Computed values

formula	symmetry	theory	interband ε2 (3 eV)	interband ε2 (5 eV)
hexagonal GaRu<sub>3</sub>Sc<sub>3</sub>Ge<sub>2</sub>	P-62m	r2SCAN meta-GGA	24	7.7